Computed values

## Rb2Cr4O13 (P21/c)
r²SCAN shifted to the HSE06 gap results
refractive index at long wavelengths: 1.95
electronic permittivity: 3.79
refractive index at 589 nm: 2.03
birefringence at long wavelengths: 0.061
birefringence at 589 nm: 0.061
Abbe number: 15

## RuRhZnSn (F-43m)
SOGGA11 results
formation energy: -0.31 eV per atom